Calculated properties

[PBE] H-Si(O)-O-Si-Cl dimer structure at +1% strain: strain and steric energy = 0.73 eV per dimer, ionisation energy I = 5.35 eV
[PBE] H2N–Si(O)(O)–Si–PH2 surface dimer under −0.5% strain: strain and steric energy = 0.62 eV per dimer, ionisation energy I = 4.20 eV
[PBE] H–Si–S–Si(O)–OCH3 dimers at −0.5% strain: strain and steric energy = 0.85 eV per dimer, ionisation energy I = 4.23 eV
[PBE] HO–Si(O)–Si–SH dimers at +0.5% strain: strain and steric energy = 0.66 eV per dimer, ionisation energy I = 5.05 eV